{"compound": "Rb₂Np₂ZrS₆", "space_group": "C2/m, No. 12", "method": "r2SCAN+rVV10", "E_above_hull [meV/atom]": 19, "E_coh [eV atom⁻¹]": 5.17, "theoretical density [g cm⁻³]": 4.83, "energy of formation including the spin-orbit interaction [eV atom⁻¹]": -1.866}
{"compound": "PrGaTe2", "space_group": "Pmc21", "method": "r2SCAN+rVV10", "E_form [eV atom⁻¹]": -1.14}
{"compound": "bismuth magnesium titanate", "space_group": "R3, No. 146", "method": "DFT-r2SCAN", "remark": "signs depend on the cell's orientation", "piezoelectric coefficient d11 [pC/N]": -5.3, "piezoelectric coefficient d14 [pC/N]": 43.7, "piezoelectric coefficient d15 [pC/N]": 145, "piezoelectric coefficient d22 [pC/N]": 56.7, "piezoelectric coefficient d31 [pC/N]": 5.2, "piezoelectric coefficient d33 [pC/N]": 19.1}
{"compound": "K₂MnS₂", "space_group": "Ibam, No. 72", "system": "(010) face, K-terminated, with S beneath", "method": "r2SCAN+rVV10", "local moment on the manganese atoms nearest the surface [μB]": 4.03}
{"compound": "Y₃Mg₂Pd₃", "space_group": "P6₃/mcm, No. 193", "method": "DFT-r2SCAN", "absorption cross section per unit volume of a small sphere in water from 400 to 700 nm [μm²/μm³]": 25, "absorption cross section per unit volume of a small sphere in water from 700 to 1350 nm [μm²/μm³]": 5.0}
{"compound": "BaRu₂O₆", "space_group": "P3̄1m, No. 162", "method": "GW (G0W0 from r2SCAN)", "theoretical bandgap energy [eV]": 1.30}
{"compound": "C10H12BrNO4", "space_group": "P-1", "method": "DFT-r2SCAN", "r²SCAN bandgap excluding SOC [eV]": 3.04}
{"compound": "Y₃FeIn₂Al₃", "space_group": "P6̄2m, No. 189", "method": "DFT-r2SCAN", "zz component of the Y electric-field-gradient tensor in its principal axis system [×10²¹ V/m²]": -4.81, "quadrupole asymmetry parameter for yttrium": 0.42, "zz component of the Fe electric-field-gradient tensor in its principal axis system [×10²¹ V/m²]": -1.70, "quadrupole asymmetry parameter for iron": 0.60, "zz component of the In electric-field-gradient tensor in its principal axis system [×10²¹ V/m²]": -13.2, "quadrupole asymmetry parameter for indium": 0.07}
{"compound": "PuO(PO₄)", "space_group": "Pnma, No. 62", "method": "r2SCAN+U", "E_above_hull [meV/atom]": 112, "theoretical density [g cm⁻³]": 5.81}
{"compound": "Nb4W2Mo3", "space_group": "P-3m1", "method": "DFT-r2SCAN", "theoretical band gap with SOC [eV]": 0.00}
{"compound": "Co₂CrGa", "space_group": "P4/mmm, No. 123", "method": "r2SCAN+SOC", "orbital magnetic moment of cobalt with spins along c [μB]": 0.027}
{"compound": "CuC₁₀N₃H₉Cl₂", "space_group": "C2, No. 5", "method": "r2SCAN+rVV10", "electron mass 13° off the ab-plane normal [mₑ]": 14, "electron effective mass along b [mₑ]": 21, "effective electron mass at 13° to the a direction [mₑ]": 24}
{"compound": "Ba₃BP₃O₁₂", "space_group": "Ibca, No. 73", "method": "DFT-r2SCAN", "conduction-band density-of-states effective mass [mₑ]": 0.52, "conduction band effective density of states Nc at 300 K [per cm³]": 9.4e+18, "E_CB2 − E_CB1 [eV]": 0.39, "effective mass (holes) [mₑ]": 12, "valence-band density-of-states effective mass [mₑ]": 10, "NV (300 K) [per cm³]": 8e+20}
{"compound": "C2H7BaO8P", "space_group": "P21/c", "method": "r2SCAN+rVV10", "P 3p PDOS per atom integrated over occupied states": 1.3, "band center ε_3p − E_VBM of occupied P states [eV]": -4.95, "O 2p PDOS per atom integrated over occupied states": 4.9, "band center ε_2p − E_VBM of occupied O states [eV]": -3.10}
{"compound": "Ta₂ZnC", "space_group": "R3̄m, No. 166", "method": "DFT-r2SCAN", "theoretical density [g cm⁻³]": 12.85, "average nearest-neighbor distance [Å]": 2.334, "unit cell dimension a [Å]": 3.091, "c-axis lattice parameter [Å]": 20.58, "average Ta-site bond length (3 nearest neighbors) [Å]": 2.167}
{"compound": "Ba₂HfZrO₆", "space_group": "Fm3̄m, No. 225", "system": "(001)-plane biaxial strain: -2%", "method": "BEEF-vdW", "lowest zone-centre optic mode frequency (negative when imaginary) [1/cm]": -77.75}
{"compound": "CaRh₂Al₁₀", "space_group": "Cmcm, No. 63", "method": "DFT-r2SCAN", "3d-projected local density of states at the Fermi level per eV per calcium atom": 0.15, "4d-projected local density of states at the Fermi level per eV per rhodium atom": 0.15, "3p-projected local density of states at the Fermi level per eV per aluminum atom": 0.11}
{"compound": "alpha-aluminum(III) oxide", "system": "Si–Zr complex (Si_Al–Zr_Al)", "method": "DFT-r2SCAN", "pair binding energy ((Si_Al–Zr_Al)•• formed from Si_Al• + Zr_Al•, energy cost of separating the pair) [eV]": -0.34, "pair binding energy ((Si_Al–Zr_Al)× formed from Si_Al• + Zr_Al′, energy cost of separating the pair) [eV]": 2.41, "pair binding energy ((Si_Al–Zr_Al)′′ formed from Si_Al′ + Zr_Al′, energy cost of separating the pair) [eV]": 1.72}
{"compound": "Na₃ReF₈", "space_group": "I4/mmm, No. 139", "method": "DFT-r2SCAN", "antiferromagnetic transition temperature [K]": 2.7, "mean-field ordering temperature [K]": 6.2, "Curie-Weiss temperature θCW [K]": -6.6, "energy width of the spin-wave spectrum [meV]": 1.6, "maximum magnon velocity v_max [km/s]": 0.92}
{"compound": "CaPtCu", "space_group": "Imma, No. 74", "method": "DFT-PBEsol", "incompressibility [GPa]": 115}
{"compound": "NbPdPt", "space_group": "Pmmm, No. 47", "method": "DFT-r2SCAN", "real permittivity ε′ at 633 nm": 5.4, "imaginary part of the relative permittivity at 633 nm": 23}
{"compound": "LaCuGa₂", "space_group": "R3̄m, No. 166", "method": "HSE03", "theoretical bandgap energy [eV]": 0.00}
{"compound": "ZnMn₂SnO₆", "space_group": "R3, No. 146", "system": "temperature: 300 K", "method": "r2SCAN+U", "cubic-to-harmonic force ratio in percent at classical thermal displacements": 15, "four-phonon share of heat-carrying phonon scattering in per cent": 10, "Wigner coherence term as a percentage of total κL": 5}
{"compound": "Hf2RuPd", "space_group": "Fm-3m", "method": "DFT-r2SCAN", "N(EF) with SOC [per eV per atom]": 0.73}
{"compound": "MgCd₂ZnTe₄", "space_group": "I4̄, No. 82", "method": "DFT-r2SCAN", "remark": "signs depend on the cell's orientation", "second-order NLO tensor element d14 [pm/V]": -41.4, "second-order NLO tensor element d31 [pm/V]": -1.28}
{"compound": "3R-WS2", "space_group": "R3m", "system": "+4.5% shear strain between [11-20] and [0001]", "method": "MACE-MPA-0+D3(BJ) (machine-learned potential)", "lowest zone-centre optic mode frequency (negative when imaginary) [1/cm]": 276.6}
{"compound": "wurtzite gallium monoarsenide", "method": "r2SCAN+SOC", "remark": "The undoped crystal's own electrons and holes change the coefficient by 10 μV/K or more up to 10¹⁸ per cm³ at 900 K, and the second set's often at heavier doping and lower temperature too. Those values hang on the gap, and on giving electrons and holes the same relaxation time. r2SCAN usually makes a gap too narrow. HSE06 gives these bands a gap of 1.23 eV", "undoped electrical conductivity over relaxation time along the a axis at 600 K [×10¹⁸ per Ω m s]": 0.00062, "undoped electrical conductivity over relaxation time along the a axis at 900 K [×10¹⁸ per Ω m s]": 0.022, "σc/τ (undoped, 600 K) [×10¹⁸ per Ω m s]": 0.00050, "σc/τ (undoped, 900 K) [×10¹⁸ per Ω m s]": 0.016}
{"compound": "NiRh3In4", "space_group": "I4/mmm", "method": "DFT-r2SCAN", "mean Bader charge on nickel atoms [e]": -0.26, "mean Bader charge on rhodium atoms [e]": -0.73, "mean Bader charge on indium atoms [e]": 0.61}
{"compound": "MgAu₈In₂", "space_group": "Immm, No. 71", "method": "DFT-r2SCAN", "average interband ε₂ between 800 and 2500 nm": 43}
{"compound": "CaTi(BO₃)₂", "space_group": "R3̄, No. 148", "system": "conduction electrons", "method": "r2SCAN+SOC", "remark": "The electrons are so heavy that they may hop rather than move in bands, which the calculation assumes", "600 K Seebeck coefficient when doped to 1e+18 carriers per cubic centimeter [μV K⁻¹]": -884, "600 K Seebeck coefficient when doped to 1e+19 carriers per cubic centimeter [μV K⁻¹]": -686, "600 K Seebeck coefficient when doped to 1e+20 carriers per cubic centimeter [μV K⁻¹]": -487, "600 K Seebeck coefficient when doped to 1e+21 carriers per cubic centimeter [μV K⁻¹]": -289}
{"compound": "La₄N₂Te₂S", "space_group": "C2/m, No. 12", "system": "temperature: 300 K", "method": "r2SCAN+rVV10", "cubic-to-harmonic force ratio in percent at classical thermal displacements": 15, "four-phonon share of heat-carrying phonon scattering in per cent": 7, "Wigner coherence term as a percentage of total κL": 3}
{"compound": "Ag₂CdGeSe₃Te", "space_group": "Cm, No. 8", "system": "+1% strain along [100], no Poisson relaxation", "method": "DFT-HSE06", "theoretical lowest direct band-gap energy E_dir [eV]": 0.719, "E_strained − E_unstrained [meV/atom]": 0.576, "stress along the uniaxial loading direction (positive for tension) [GPa]": 0.734}